First-principles data

compound  space group  case  theory  remark  total energy with respect to the P-4m2 configuration with 44% unlike-atom pairs [meV per atom]
In3P2As  P-4m2  P-4m2 order with 22% unlike pairs  B1WC  doubtful: it includes the strain energy of another functional's geometry  -0.458